Formula  Symmetry  Method  Result
InGaS2  C2/m  r2SCAN  density 4.22 g cm⁻³; energy relative to competing phases 172 meV atom⁻¹; cohesion energy 3.36 eV per atom; density of states at the Fermi energy 0.19 per eV per atom
Cs₂LuF₅  #119  r2SCAN  ε∞ 2.12; frequency of the lowest-lying optic mode at the zone centre 35 cm⁻¹; highest zone-centre vibrational frequency including the LO shift 493 cm⁻¹